{"compound": "Al4SbP3", "space_group": "P-43m, No. 215", "method": "GFN1-xTB (tight binding)", "cell volume V [Å³]": 176.8, "number of formula units Z": 1, "volume per atom [Å³]": 22.10}
{"compound": "SrLaZn2Si2", "space_group": "C2/m, No. 12", "method": "PET-OMat-S (machine-learned potential)", "conventional cell volume [Å³]": 281.4, "number of atoms in the cell": 12}
{"compound": "MgCd3SSe3", "space_group": "P1, No. 1", "method": "hybrid DFT (HSE06)", "unit cell volume [Å³]": 219.3, "number of formula units Z": 1, "volume per atom [Å³]": 27.42}
{"compound": "CsCuF2", "space_group": "R-3m, No. 166", "method": "DFT-LDA", "cell volume V (hexagonal axes, 12 atoms) [Å³]": 187.5}